Crystal  Functional  Conduction band step from GaAs to AlSb0.25As0.75 [eV]  Valence band step from AlSb0.25As0.75 to GaAs [eV]  Calculated band gap of GaAs [eV]  Calculated band gap of AlSb0.25As0.75 [eV]
GaAs/AlSb0.25As0.75 heterojunction, coherently strained to (110)-oriented GaAs  HSE06 with spin–orbit coupling  -0.095  0.054  1.304  1.263